First-principles data

[DFT-r2SCAN] β-gallia, N–Cl complex (N_O–Cl_O): pairing energy (positive if bound) for Cl_O (q = +1) + N_O (q = +1) → (Cl_O-N_O) (q = +2) = -0.27 eV, pairing energy (positive if bound) for Cl_O (q = +1) + N_O (q = 0) → (Cl_O-N_O) (q = +1) = 0.05 eV, pairing energy (positive if bound) for Cl_O (q = +1) + N_O (q = -1) → (Cl_O-N_O) (q = 0) = 0.68 eV
[DFT-HSE06] c-indium sesquioxide, H–Zn complex (H_i–Zn_In) (remark: the host may rearrange around Zn_In(+1)): pairing energy (positive if bound) for Fermi level at the host's own trapped hole's level = -0.02 eV
[DFT-HSE06] β-silicon nitride in P63/m, hexagonal, O–Hf complex (O_i–Hf_Si) (remark: the host may rearrange around O_i(-2)): pairing energy (positive if bound) for Hf_Si (q = 0) + O_i (q = -2) → (Hf_Si-O_i) (q = -2) = 1.29 eV
[DFT-HSE06] IGZO in P2/m, monoclinic, vacancy–Si complex (V_Ga–Si_Ga), ordered arrangement of the alloy atoms (remark: Si_Ga–v_Ga can rearrange into a lower defect; v_Ga can rearrange into a lower defect): pairing energy (positive if bound) for Fermi level at the conduction band minimum = 1.44 eV
[DFT-HSE06] h-boron nitride, vacancy–C complex (V_B–C_N) (remark: C_N–v_B(+2) can rearrange into a lower defect; C_N–v_B can rearrange into a lower defect; v_B can rearrange into a lower defect): pairing energy (positive if bound) for Fermi level at the valence band maximum = 7.50 eV
[DFT-HSE06] HZO in Pc, monoclinic, vacancy–Ta complex (V_Hf–Ta_Hf), ordered arrangement of the alloy atoms (remark: v_Hf can rearrange into a lower defect): pairing energy (positive if bound) for Ta_Hf (q = +1) + V_Hf (q = -2) → (Ta_Hf-V_Hf) (q = -1) = 0.55 eV, pairing energy (positive if bound) for Ta_Hf (q = +1) + V_Hf (q = -4) → (Ta_Hf-V_Hf) (q = -3) = 0.83 eV
[DFT-r2SCAN] low quartz (silicon dioxide), Na–Al complex (Na_i–Al_Si) (remark: the host may rearrange around Al_Si–Na_i(-2); some electrons of Al_Si–Na_i(-2) may be the host's own; the host may rearrange around Na_i(-1)): pairing energy (positive if bound) for Al_Si (q = -1) + Na_i (q = -1) → (Al_Si-Na_i) (q = -2) = -0.27 eV
[DFT-HSE06] diamond cubic silicon in Fd-3m, cubic, In–In complex (In_Si–In_Si): pairing energy (positive if bound) for In_Si (q = 0) + In_Si (q = 0) → (In_Si-In_Si) (q = 0) = 1.07 eV, pairing energy (positive if bound) for In_Si (q = -1) + In_Si (q = 0) → (In_Si-In_Si) (q = -1) = 0.41 eV
[PBE0] hexagonal lanthanum(III) oxide in P-3m1, trigonal, vacancy–N complex (V_La–N_O) (remark: N_O–v_La(+4) may not be converged; N_O(+4) may not be converged; the host may rearrange around v_La(0)): pairing energy (positive if bound) for N_O (q = +4) + V_La (q = 0) → (N_O-V_La) (q = +4) = 5.05 eV
[DFT-HSE06] monoclinic HfO2 in P21/c, Ba on Hf's site next to Si on Hf's site (remark: some electrons of Si_Hf(-2) may be the host's own): pairing energy (positive if bound) for Fermi level at the conduction band minimum = -0.29 eV
[DFT-r2SCAN] fluorite calcium fluoride, F–O complex (F_i–O_F) (remark: the host may rearrange around O_F(+1)): pairing energy (positive if bound) for O_F (q = +1) + F_i (q = -1) → (O_F-F_i) (q = 0) = 1.88 eV
[DFT-HSE06] monoclinic ZrO2 in P21/c, Sr on Zr's site next to Y on Zr's site: pairing energy (positive if bound) for Fermi level in the middle of the gap = -0.29 eV, pairing energy (positive if bound) for Fermi level at the conduction band minimum = -0.29 eV
[DFT-HSE06] MgO in Fm-3m, Li on Mg's site next to a vacancy of O: pairing energy (positive if bound) for Fermi level at the valence band maximum = 0.99 eV, pairing energy (positive if bound) for Fermi level in the middle of the gap = 0.72 eV, pairing energy (positive if bound) for Fermi level at the conduction band minimum = 0.04 eV, pairing energy (positive if bound) for neutral defects = 4.12 eV
[DFT-HSE06] 4H-SiC in P63mc, P on C's site next to Ti on Si's site: pairing energy (positive if bound) for P_C (q = +1) + Ti_Si (q = 0) → (P_C-Ti_Si) (q = +1) = 0.48 eV, pairing energy (positive if bound) for P_C (q = +1) + Ti_Si (q = -1) → (P_C-Ti_Si) (q = 0) = 1.15 eV
[DFT-HSE06] alpha-aluminium oxide in R-3c, rhombohedral, La–F complex (La_Al–F_O) (remark: the host may rearrange around F_O–La_Al(+3)): pairing energy (positive if bound) for F_O (q = +1) + La_Al (q = +2) → (F_O-La_Al) (q = +3) = -0.18 eV
[DFT-r2SCAN] ZB indium(III) phosphide, Zn–C complex (Zn_In–C_P): pairing energy (positive if bound) for C_P (q = -1) + Zn_In (q = -1) → (C_P-Zn_In) (q = -2) = -0.56 eV
[DFT-HSE06] wurtzite GaN in P63mc, Fe on Ga's site next to a vacancy of N: pairing energy (positive if bound) for Fe_Ga (q = 0) + V_N (q = +3) → (Fe_Ga-V_N) (q = +3) = 0.11 eV, pairing energy (positive if bound) for Fe_Ga (q = 0) + V_N (q = +2) → (Fe_Ga-V_N) (q = +2) = 0.43 eV, pairing energy (positive if bound) for Fe_Ga (q = 0) + V_N (q = +1) → (Fe_Ga-V_N) (q = +1) = 0.10 eV, pairing energy (positive if bound) for Fe_Ga (q = -1) + V_N (q = +1) → (Fe_Ga-V_N) (q = 0) = 1.31 eV, pairing energy (positive if bound) for Fe_Ga (q = -1) + V_N (q = 0) → (Fe_Ga-V_N) (q = -1) = 1.77 eV
[DFT-HSE06] Si2N2O in Cmc21, Al on Si's site next to C on N's site: pairing energy (positive if bound) for Fermi level in the middle of the gap = -0.97 eV, pairing energy (positive if bound) for Fermi level at the conduction band minimum = -1.49 eV, pairing energy (positive if bound) for neutral defects = 0.11 eV
[DFT-HSE06] zinc-blende cadmium telluride in F-43m, cubic, vacancy–Ga complex (V_Te–Ga_Cd): pairing energy (positive if bound) for Fermi level at the valence band maximum = -0.84 eV, pairing energy (positive if bound) for Fermi level in the middle of the gap = -0.23 eV, pairing energy (positive if bound) for Fermi level at the conduction band minimum = 0.72 eV, pairing energy (positive if bound) for neutral defects = 0.52 eV
[DFT-HSE06] CuAu-I ordered InGaAs2 in P-4m2, tetragonal, vacancy–S complex (V_Ga–S_As), ordered arrangement of the alloy atoms (remark: S_As–v_Ga(0) may not be converged; v_Ga can rearrange into a lower defect): pairing energy (positive if bound) for S_As (q = +1) + V_Ga (q = -1) → (S_As-V_Ga) (q = 0) = 0.87 eV
[DFT-HSE06] zinc-blende gallium(III) phosphide in F-43m, cubic, phosphorus–gallium divacancy (V_P–V_Ga) (remark: v_Ga can rearrange into a lower defect; v_P can rearrange into a lower defect): pairing energy (positive if bound) for V_Ga (q = 0) + V_P (q = +2) → (V_Ga-V_P) (q = +2) = 2.20 eV, pairing energy (positive if bound) for V_Ga (q = 0) + V_P (q = +1) → (V_Ga-V_P) (q = +1) = 2.22 eV, pairing energy (positive if bound) for V_Ga (q = -1) + V_P (q = +1) → (V_Ga-V_P) (q = 0) = 2.46 eV, pairing energy (positive if bound) for V_Ga (q = -3) + V_P (q = +1) → (V_Ga-V_P) (q = -2) = 2.34 eV, pairing energy (positive if bound) for V_Ga (q = -2) + V_P (q = -1) → (V_Ga-V_P) (q = -3) = 1.53 eV
[DFT-HSE06] hafnon (hafnium orthosilicate), N–B complex (N_O–B_Si) (remark: B_Si–N_O(+4) has rearranged away from the named sites): pairing energy (positive if bound) for B_Si (q = 0) + N_O (q = +4) → (B_Si-N_O) (q = +4) = 4.50 eV
[DFT-r2SCAN] 2H-molybdenum(IV) sulfide in P63/mmc, hexagonal, sulfur–molybdenum divacancy (V_S–V_Mo) (remark: a lower state of v_Mo–v_S(-1) may be missing): pairing energy (positive if bound) for V_Mo (q = -1) + V_S (q = 0) → (V_Mo-V_S) (q = -1) = 2.10 eV